First-principles data

Li4MgGa (space group P6/mmm, hexagonal) by DFT-r2SCAN -> Ga 4s PDOS at EF (states/eV/Ga atom) 0.038, Ga 4p PDOS at EF (states/eV/Ga atom) 1.07
ordered Ti0.5Zr0.5TaSi (space group I4mm, tetragonal) by r2SCAN+SOC -> heat of formation -0.6 eV per atom